Simulation summary

[r²SCAN] monoclinic Sc5S7 (C2/m, No. 12), magnesium interstitial: volume change on inserting one Mg atom = 15.3 Å^3, change in total magnetization of the cell upon insertion of one Mg atom = 0.00 μ_B